{"formula": "delafossite AgInO2", "sg": "R-3m", "case": "+4.5% biaxial strain in the (0001) plane, other dimensions held", "xc": "PBEsol", "E_strained − E_unstrained [meV per atom]": 38.78, "⟨σ_∥⟩ (tension positive) [GPa]": 9.078}
{"formula": "ZnLiP", "sg": "F-43m", "case": "-2.25% axial strain along [111] at fixed cross-section", "xc": "PET-OMAD-S (machine-learned potential)", "E_strained − E_unstrained [meV per atom]": 3.768, "uniaxial stress (+ tensile, − compressive) [GPa]": -3.594}
{"formula": "face-centered cubic Pd", "case": "biaxially strained by +2.25% in the (001) plane", "xc": "EAM (force field)", "E_strained − E_unstrained [meV per atom]": 5.631, "⟨σ_∥⟩ (tension positive) [GPa]": 2.466}
{"formula": "Li2CN2", "sg": "I4/mmm", "case": "biaxially strained by -3% in the (001) plane", "xc": "PET-MAD-S 1.6 (machine-learned potential)", "E_strained − E_unstrained [meV per atom]": 4.670, "⟨σ_∥⟩ (tension positive) [GPa]": -2.246}
{"formula": "GaInN2", "sg": "R3m", "case": "+0.5% axial strain in the [0001] direction", "xc": "PBE+D3", "E_strained − E_unstrained [meV per atom]": 0.221, "uniaxial stress (+ tensile, − compressive) [GPa]": 1.307}
{"formula": "Cu2S", "sg": "P4_32_12", "case": "+1% axial strain in the [110] direction", "xc": "r2SCAN", "E_strained − E_unstrained [meV per atom]": 0.339, "uniaxial stress (+ tensile, − compressive) [GPa]": 0.761}
{"formula": "zincblende CdS", "sg": "F-43m", "case": "biaxially strained by +2.4% in the (001) plane", "xc": "Stillinger-Weber (force field)", "E_strained − E_unstrained [meV per atom]": 10.14, "⟨σ_∥⟩ (tension positive) [GPa]": 2.639}
{"formula": "2H-SiC", "case": "(10-10) in-plane biaxial strain of +4.5%, no out-of-plane cell relaxation", "xc": "GFN1-xTB (tight binding)", "E_strained − E_unstrained [meV per atom]": 66.31, "⟨σ_∥⟩ (tension positive) [GPa]": 18.96}
{"formula": "NiAs-type NiS", "case": "biaxially strained by -1.2% in the (0001) plane", "xc": "PET-OMat-S (machine-learned potential)", "E_strained − E_unstrained [meV per atom]": 1.561, "⟨σ_∥⟩ (tension positive) [GPa]": -1.871}
{"formula": "cubic Na3SbSe4", "sg": "I-43m", "case": "+1.5% biaxial strain in the (001) plane", "xc": "PBEsol", "E_strained − E_unstrained [meV per atom]": 0.927, "⟨σ_∥⟩ (tension positive) [GPa]": 0.579}
{"formula": "ZrHfSe10", "case": "freestanding sheet, biaxially strained in plane by +0.5%", "xc": "PBEsol", "E_strained − E_unstrained [meV per atom]": 0.470, "avg. in-plane σ_2D (tension > 0) [N/m]": 0.429}
{"formula": "wurtzite ZnS", "sg": "P63mc", "case": "+1.5% biaxial strain in the (0001) plane, other dimensions held", "xc": "LDA", "E_strained − E_unstrained [meV per atom]": 5.199, "⟨σ_∥⟩ (tension positive) [GPa]": 2.864}